Calculated properties

- Ru2Al3 in #139: DFT-LDA unit cell volume 132.5 Å³, number of formula units Z 2
- gamma-TeO2 in P212121: r2SCAN meta-GGA unit cell volume 190.1 Å³, number of atoms in the cell 12, volume per atom 15.84 Å³
- BaAg2AuZn in #107: r2SCAN meta-GGA unit cell volume (Z = 2) 235.4 Å³
- Na2AgAsO4 in #82: HSE06 hybrid DFT unit cell volume (Z = 2) 228.8 Å³
- ZrMoO4 in #2: r2SCAN meta-GGA unit cell volume (12 atoms) 137.6 Å³
- La2Ir4GaP3 in #115: r2SCAN meta-GGA unit cell volume 172.9 Å³, number of formula units Z 1
- LaHCl2 in #194: HSE06+D3(BJ) unit cell volume 172.9 Å³, number of atoms in the cell 8
- Fr2NiH4 in #136: r2SCAN meta-GGA unit cell volume 337.4 Å³, number of formula units Z 2, volume per atom 24.10 Å³
- AgAl in #198: r²SCAN+SOC unit cell volume 132.7 Å³, number of formula units Z 4, volume per atom 16.58 Å³
- Ir5In in #189: r2SCAN meta-GGA unit cell volume (6 atoms) 91.43 Å³
- In4As3Sb in #115: GFN1-xTB (tight binding) unit cell volume 237.8 Å³, number of atoms in the cell 8
- Co2Ni8Ge in #12: r2SCAN meta-GGA unit cell volume (22 atoms) 236.9 Å³, volume per atom 10.77 Å³
- ZrAl2 in #227: r2SCAN meta-GGA unit cell volume 422.2 Å³, number of atoms in the cell 24, volume per atom 17.59 Å³
- Bi2Cu3Te3I3 in P31m: r²SCAN+D4 unit cell volume 352.4 Å³, number of formula units Z 1
- CoRh3As4S4 in R3: DFT (PBEsol) unit cell volume (hexagonal axes) 555.2 Å³, number of formula units Z 3
- NaLiGa8 in C2/m: DFT (PBEsol) unit cell volume (20 atoms) 380.0 Å³
- Ta in #229: rSCAN unit cell volume 36.07 Å³, number of atoms in the cell 2, volume per atom 18.04 Å³
- FeIrTe4 in #14: r2SCAN meta-GGA unit cell volume (Z = 2) 278.9 Å³, volume per atom 23.24 Å³
- Mg5PdAg4 in #123: r2SCAN meta-GGA unit cell volume 175.4 Å³, number of atoms in the cell 10
- AlSiCN in #31: r2SCAN meta-GGA unit cell volume 332.2 Å³, number of formula units Z 8
- RbNa2SbO4 in #121: MACE-MPA-0 (machine-learned potential) unit cell volume 286.5 Å³, number of formula units Z 2
- In2AlGa3Sb2As4 in C2: PET-OMAD-S+D3(BJ) (machine-learned potential) unit cell volume 613.9 Å³, number of atoms in the cell 24, volume per atom 25.58 Å³
- AgGaSSe in R3m: r²SCAN+D3(BJ) unit cell volume (hexagonal axes) 486.2 Å³, number of atoms in the cell 24
- Zn3GeAs2S2 in P-4m2: r2SCAN meta-GGA unit cell volume (8 atoms) 168.6 Å³